Simulation summary

When V10Si3O16 (R-3m) (double counting: following, bands: r2scan, kelvin: 600) is calculated with r2SCAN+DMFT at 600 K, the fraction of states at the poorer edge of the gap from a single magnetic species in dynamical mean-field theory is 92 %.
When sarcopside-type nickel phosphate (P21/c) is calculated with r2SCAN+DMFT at 600 K, the fraction of states at the poorer edge of the gap from a single magnetic species in dynamical mean-field theory is 52 %.